First-principles data

PBEsol run on rock-salt YN finished: volume of the unit cell (8 atoms) = 114.5 Å³
r²SCAN run on Sc8BaAs5Se5 (space group P2/m) finished: unit-cell volume (19 atoms) = 448.0 Å³, volume per atom = 23.58 Å³
LDA run on Al3NiCu2 (space group P4/mmm) finished: unit cell volume = 72.46 Å³, number of formula units Z = 1
vdW-DF3-opt2 run on Zn4BeSeTe4 (space group Imm2) finished: unit-cell volume = 521.4 Å³, number of formula units Z = 2
r²SCAN run on Pt3Pd3Ru2 (space group C222) finished: volume of the conventional unit cell = 234.7 Å³, number of atoms in the cell = 16, volume per atom = 14.67 Å³
PBEsol run on Co3YB2 (space group P6/mmm) finished: unit cell volume (Z = 1) = 63.12 Å³
PBEsol run on SnZrSr2O6 (space group P4/mmm) finished: unit cell volume = 137.8 Å³, number of formula units Z = 1
r²SCAN run on Lu2Ag5O6 (space group P-31m) finished: unit cell volume = 190.5 Å³, number of atoms in the cell = 13, volume per atom = 14.65 Å³